Q: What does DFT-PBEsol give for Ta3AuZn2 in P4/mmm?
A: The single-crystal elastic constant C33 is 255.9 GPa, the single-crystal elastic constant C44 is 133.4 GPa, the ν (Hill average) is 0.310, the longitudinal sound velocity v_l (polycrystalline) is 4.418 km/s, the transverse wave speed c_T in a polycrystalline solid is 2.319 km/s and the Debye temperature from elastic constants is 306.9 K.

Q: What does hybrid DFT (HSE06) give for ordered Mg0.25Hg0.5Zn0.25Te in P-4m2 (on the lattice of CdHg2ZnTe4)?
A: The single-crystal elastic constant C33 is 52.71 GPa, the single-crystal elastic constant C44 is 22.01 GPa, the ν (Hill average) is 0.314, the longitudinal sound velocity v_l (polycrystalline) is 3.142 km/s, the transverse wave speed c_T in a polycrystalline solid is 1.635 km/s and the Debye temperature from elastic constants is 168.7 K.